Crystal; Symmetry; Functional; Result
FePd3; R-3m; MACE-MPA-0 (machine-learned potential); "cell volume V (hexagonal axes) 177.7 Å³; number of formula units Z 3"
WC-type ZrS; -; DFT-r2SCAN; "volume of the conventional unit cell 35.80 Å³; number of atoms in the cell 2; volume per atom 17.90 Å³"
rhombohedral AlAsTe2; R3m; PET-OMAD-S (machine-learned potential); "unit cell volume (hexagonal axes, 12 atoms) 303.6 Å³; volume per atom 25.30 Å³"
KRh6Ge4; P-6m2; DFT-r2SCAN; "unit-cell volume (Z = 1) 172.3 Å³; volume per atom 15.66 Å³"
cubic Sr2ZrSnO6; Fm-3m; rigid-ion Morse (force field); "cell volume 556.5 Å³; number of atoms in the cell 40"
orthorhombic Y2ScNiCu2Al3; Amm2; DFT-PBEsol; "unit cell volume 316.1 Å³; number of atoms in the cell 18"
Be2AuGaSe4; I-42m; DFT-HSE06; "cell volume 329.4 Å³; number of atoms in the cell 16"
tetragonal CsRbH2; P4/mmm; DFT-PBE; "volume of the conventional unit cell 124.8 Å³; number of atoms in the cell 4"
rhombohedral Cd3MgS2Se2; R-3m; DFT-PBEsol; "unit cell volume (hexagonal axes) 493.6 Å³; number of formula units Z 3"
tetragonal Ir5Au; P4/mmm; SG4; unit-cell volume (Z = 1) 87.11 Å³
trigonal Ge3S3Se2Te; P3m1; rVV10; volume of the unit cell (9 atoms) 207.1 Å³
hexagonal ZrTe2; P63mc; SCAN+rVV10; "cell volume 190.1 Å³; number of atoms in the cell 6"
orthorhombic IrPt3B8; Fmm2; DFT-r2SCAN; "unit cell volume 475.0 Å³; number of atoms in the cell 48"
orthorhombic Hf2Ta2CN2; Imm2; BEEF-vdW; conventional cell volume (Z = 2) 180.1 Å³
InSiSb; Imm2; r²SCAN+rVV10; "unit cell volume 348.4 Å³; number of formula units Z 4; volume per atom 29.03 Å³"
hexagonal InGaSe2; P-6m2; MACE-MPA-0+D3(BJ) (machine-learned potential); "volume of the unit cell 220.2 Å³; number of formula units Z 2"
orthorhombic BiTaO4; Pnc2; MACE-MPA-0+D3(BJ) (machine-learned potential); volume of the unit cell (Z = 2) 166.3 Å³
ZnPo; F-43m; DFT-r2SCAN; "cell volume V (Z = 4) 253.2 Å³; volume per atom 31.65 Å³"
cubic Cu2AuBi; F-43m; DFT-PBE; unit cell volume (16 atoms) 296.1 Å³
orthorhombic Lu2Se2S; Immm; r²SCAN+rVV10; volume of the unit cell (10 atoms) 254.3 Å³
rhombohedral Co2Pt5Ge3Si5; R3m; DFT-r2SCAN; "unit-cell volume (hexagonal axes) 722.6 Å³; number of formula units Z 3"
Na2B8O13; P21/c; MS2; "unit cell volume 970.6 Å³; number of formula units Z 4; volume per atom 10.55 Å³"
rhombohedral In3AlP4; R3m; DFT-r2SCAN; cell volume V (hexagonal axes, 24 atoms) 585.2 Å³
monoclinic Ba2SiSe2S2; P21/m; DFT-r2SCAN; "cell volume 404.4 Å³; number of atoms in the cell 14; volume per atom 28.89 Å³"